First-principles data

crystal	symmetry	theory	result
Mg3Nb6O9F2	P-3m1	r2SCAN	unit cell volume (20 atoms) 242.0 Å³; volume per atom 12.10 Å³
CuS$_{4}$V$_{2}$	F$\bar{4}$3m, No. 216	r2SCAN	unit cell volume 954.2 Å³; number of formula units Z 8
In3B2AsSb4	R3m	PBEsol	unit cell volume (hexagonal axes) 786.1 Å³; number of atoms in the cell 30; volume per atom 26.20 Å³
O$_{6}$SeW	P2$_{1}$, No. 4	PBEsol	unit cell volume 209.8 Å³; number of formula units Z 2; volume per atom 13.11 Å³
3R-CCl$_{2}$Lu$_{2}$	-	r2SCAN+D3(BJ)	unit cell volume (hexagonal axes, Z = 3) 301.4 Å³
Cu7Si	Immm	PET-MAD-S 1.6 (machine-learned potential)	unit cell volume (16 atoms) 184.5 Å³; volume per atom 11.53 Å³
Cu$_{2}$GeTe$_{3}$ (copper germanium telluride)	Cm, No. 8	r2SCAN	unit cell volume (Z = 2) 321.7 Å³
Fe$_{2}$K$_{3}$Se$_{4}$	Pnma, No. 62	r2SCAN+rVV10	unit cell volume 986.8 Å³; number of atoms in the cell 36; volume per atom 27.41 Å³
As$_{2}$Se$_{3}$ (arsenic triselenide)	R$\bar{3}$, No. 148	r2SCAN+rVV10	unit cell volume (hexagonal axes, Z = 12) 1645 Å³; volume per atom 27.42 Å³
CrNY$_{2}$	R$\bar{3}$m, No. 166	rSCAN	unit cell volume (hexagonal axes, Z = 3) 244.7 Å³
Hf$_{2}$LuO$_{6}$Rb	Ima2, No. 46	r2SCAN+rVV10	unit cell volume 522.8 Å³; number of atoms in the cell 40
Cr$_{2}$O$_{5}$P	I4$_{1}$/amd, No. 141	PBE	unit cell volume 362.2 Å³; number of formula units Z 4
rhombohedral Na3Tl3CoO8	R-3m, #166	r2SCAN	unit cell volume (hexagonal axes, Z = 3) 602.6 Å³; volume per atom 13.39 Å³
ReZn	R$\bar{3}$m, No. 166	r2SCAN	unit cell volume (hexagonal axes) 85.74 Å³; number of atoms in the cell 6
Sc8PtAl2	Immm	r2SCAN	unit cell volume (Z = 2) 476.1 Å³; volume per atom 21.64 Å³
GaInSSe$_{2}$	P3m1, No. 156	rev-vdW-DF2	unit cell volume 116.0 Å³; number of atoms in the cell 5